Calculated properties

Calculations on orthorhombic Ac2NI2Cl [Ibam, no. 72] (temperature: 300 K) with r2SCAN+rVV10 yield a median speed (heat carriers along the best direction) of 1.5 km/s and a median lifetime (heat carriers along the best direction) of 6.2 ps. With r2SCAN+rVV10, we obtain for monoclinic Zr2TiS6 [C2/m, no. 12] (temperature: 300 K) a median speed (heat carriers along the worst direction) of 2.0 km/s and a median lifetime (heat carriers along the worst direction) of 40 ps. Calculations on tetragonal NaMnAs [P4/nmm, no. 129] (temperature: 300 K) with r²SCAN yield a median speed (heat carriers along the worst direction) of 1.5 km/s and a median lifetime (heat carriers along the worst direction) of 11 ps. Calculations on rhombohedral CdGa4P4S [R3m, no. 160] (temperature: 600 K) with r²SCAN yield a median speed (heat carriers along the best direction) of 2.1 km/s and a median lifetime (heat carriers along the best direction) of 20 ps. Calculations on Fe2SiO4 [Pnma] (at 300 K) with r2SCAN+U yield a median speed (heat carriers along the worst direction) of 2.2 km/s and a median lifetime (heat carriers along the worst direction) of 5.1 ps. With r²SCAN, we obtain for rosiaite (lead metaantimonate) (temperature: 300 K) a median speed (heat carriers along the worst direction) of 1.4 km/s and a median lifetime (heat carriers along the worst direction) of 10 ps. With r²SCAN, we obtain for AgCuGaF6 [C2/c] (at 300 K) a median speed (heat carriers along the worst direction) of 1.0 km/s and a median lifetime (heat carriers along the worst direction) of 3.2 ps. With r2SCAN+U, we obtain for rhombohedral Ca3CoScO6 [R-3c, no. 167] (temperature: 300 K) a median speed (heat carriers along the worst direction) of 3.1 km/s and a median lifetime (heat carriers along the worst direction) of 5.5 ps. With r2SCAN+rVV10, we obtain for tetragonal barium aluminum sulfide (BaAl2S4) [I422, no. 97] (temperature: 600 K) a median speed (heat carriers along the worst direction) of 1.7 km/s and a median lifetime (heat carriers along the worst direction) of 4.3 ps. With r2SCAN+rVV10, we obtain for hexagonal MnMoSe4 [P-6m2, no. 187] (temperature: 300 K) a median speed (heat carriers along the best direction) of 2.3 km/s and a median lifetime (heat carriers along the best direction) of 34 ps. Calculations on monoclinic Sr4LaO(BO3)3 [Cm, no. 8] (temperature: 300 K) with r²SCAN yield a median speed (heat carriers) of 2.4 km/s. With r²SCAN, we obtain for orthorhombic KAgNpS3 [Cmcm, no. 63] (temperature: 300 K) a median speed (heat carriers along the worst direction) of 1.1 km/s and a median lifetime (heat carriers along the worst direction) of 17 ps. Calculations on tetragonal BaNb7O9 [P4/mmm, no. 123] (temperature: 600 K) with r²SCAN yield a median speed (heat carriers along the worst direction) of 2.6 km/s and a median lifetime (heat carriers along the worst direction) of 8.1 ps. With r2SCAN+rVV10, we obtain for PtS2 [P63mc] (at 600 K) a median speed (heat carriers along the worst direction) of 0.67 km/s and a median lifetime (heat carriers along the worst direction) of 37 ps. Calculations on triclinic Ba2(C3O3N3)(OCN) [P-1, no. 2] (temperature: 300 K) with r²SCAN yield a median speed (heat carriers along the best direction) of 2.0 km/s and a median lifetime (heat carriers along the best direction) of 5.5 ps. Calculations on tetragonal La2Hf2O5Te2 [I4/mmm, no. 139] (temperature: 300 K) with r2SCAN+rVV10 yield a median speed (heat carriers along the best direction) of 1.9 km/s and a median lifetime (heat carriers along the best direction) of 18 ps.